First-principles data

Calculations on the (100) surface of KTl2MoF6 in Fm-3m with r2SCAN+U (remark: perhaps lowered by a distortion) yield a γ_surf of 0.5 J m⁻².
Calculations on BaTiO3 in Amm2 with r²SCAN yield a formation energy from the elements of -3.4 eV per atom. In the lab, BaTiO3 (P4mm) shows a formation enthalpy of -1653 kJ/mol (298 K).
With HSE06, we obtain for Ti-site Os in O66.67Ti33.33 glass (remark: this method missed its lab check; a learned potential made the glass) a SD of vertical charge transition level from E_VBM across defect sites (q: +2 → +1) of 0.27 eV, a SD of vertical charge transition level from E_VBM across defect sites (q: +1 → +2) of 0.20 eV, a SD of vertical charge transition level from E_VBM across defect sites (q: +1 → 0) of 0.07 eV, a SD of vertical charge transition level from E_VBM across defect sites (q: 0 → +1) of 0.20 eV, a SD of vertical charge transition level from E_VBM across defect sites (q: 0 → -1) of 0.07 eV and a SD of vertical charge transition level from E_VBM across defect sites (q: -1 → 0) of 0.16 eV.
With r2SCAN+rVV10, we obtain for In2NiSnTe in P4/mmm, #123 a L* value of 83, a redness (a*) of -2, a b* of 1 and a chroma C* of 2.
Calculations on RhSbSe4 in C2/m, #12 (at 300 kelvin) with r2SCAN+rVV10 yield a phonon frequency at which cumulative κ_lat reaches 50% of the total of 54 cm-1 and a phonon frequency at which cumulative κ_lat reaches 90% of the total of 113 cm-1.
Calculations on the (10-11) facet of Ag2CuPt3 in P-3m1, #164 (outermost layer Ag, subsurface Pt and Ag and, on the other side, outermost layer Pt, subsurface Cu) with r²SCAN yield an average surface energy of the two slab faces of 1.56 J m⁻² and a mean tensile surface stress averaged over in-plane directions of 2.0 N/m.
With r2SCAN shifted to the HSE06 gap, we obtain for Ba3Ca3Cr2N8 in P212121 a static refractive index n(0) of 2.46, a high-frequency relative permittivity of 6.07, a refractive index n (λ = 589 nm) of 2.69, a static electronic birefringence of 0.016, a Δn at 589 nm of 0.023 and an optical absorption edge at 1 μm⁻¹ (direct transitions only) of 2.69 eV.
With r2SCAN+rVV10, we obtain for a film of fcc Al(111) on cubic GaP(111)A, lattice match 4 a minimum distance across the interface d_min of 2.29 Å and an interfacial dipole of -0.947 eV.
With r2SCAN+rVV10, we obtain for AlMg4 in C2/m, #12 a formation energy from the elements of 0.0 eV per atom.
With r²SCAN, we obtain for RbCs2K2F5 in C2/m a static dielectric constant of 7.
With r2SCAN+rVV10, we obtain for a film of orthorhombic MgGeN2(100) on cubic YN(100) a W_sep of 1.40 J m⁻², a minimum distance across the interface d_min of 1.98 Å and an interfacial dipole of 1.21 eV.
With r²SCAN, we obtain for SrCa4O5 in C2/m a principal EFG component Vzz at the Sr site of 3.00 ×10²¹ V/m², an EFG asymmetry parameter η at the Sr site of 0.56, a modulus of the strontium nuclear quadrupole coupling e²Qq/h of 22.1 MHz and a highest NQR transition frequency for Sr of 3.59 MHz.
Calculations on HfTa4 in Fmmm, #69 (fixed TiTa4 cell) with rMS-RPBEl yield a computed E_gap of 0.0 eV.
With PET-MAD-S 1.6 (machine-learned potential), we obtain for Ba2H2S in I4/mmm, #139 a polycrystalline shear modulus in the Voigt-Reuss-Hill approximation of 20.82 GPa, a Young's modulus (Voigt–Reuss–Hill average) of 53.28 GPa, an elastic tensor component C11 of 87.35 GPa, an elastic tensor component C12 of 10.79 GPa, an elastic tensor component C13 of 21.09 GPa and an elastic tensor component C33 of 82.27 GPa.
With HSE06, we obtain for Cu3InS2 in C2/m, #12 a formation energy from the elements of -0.3 eV per atom.
With r²SCAN, we obtain for Co3IrNi2 in P2/m, #10 a DOS within ~0.2 eV of EF of 0.993 states/eV per atom, an electron spin polarization in an energy window around EF of -56.80 %, a polycrystalline shear modulus in the Voigt-Reuss-Hill approximation of 78.59 GPa, a Young's modulus (Voigt–Reuss–Hill average) of 210.0 GPa, a max. atomic spin moment ms of 2.022 μB and a Hill-averaged Poisson ratio of 0.336.